Compound, Symmetry, Functional, Calculated VBM–CBM gap [eV]
rhombohedral Zn4TeSe3, R3m, GW (G₀W₀@r2SCAN), 1.82
tetragonal Cu2CrS4, P-42m, HISS, 1.38
monoclinic Zr2SSeTe2, Pm, optB86b-vdW, 0.00
vacancy-ordered double perovskite Cs2SnBr6, Fm-3m, GW (G₀W₀@r2SCAN), 3.74
monoclinic NbTeSe2, P2/m, HSE06 hybrid DFT, 0.00
orthorhombic HfTi2Si, Cmcm, r2SCAN meta-GGA, 0.00
trigonal TlBiVCl6, P-31c, HSE06 hybrid DFT, 3.10
monoclinic CsNbBr6, C2/c, r2SCAN+rVV10, 1.75